First-principles data

r2SCAN+rVV10 gives NbCuCs2S4 (space group Fddd) an energy above the convex hull of 0.0 meV per atom, a crystal binding energy relative to isolated atoms of 4.39 eV per atom and a theoretical density of 3.80 g cm⁻³.